Calculated properties

We ran r²SCAN on HgSnBaO₂Cl₂ (Cm) and found that its frequency of the lowest Γ-point optical mode (negative values denote imaginary frequencies) is 46.31 cm^-1, its relative permittivity εr (electronic contribution, averaged over directions) is 4.114 and its zero-frequency electronic refractive index (directional average) is 2.028.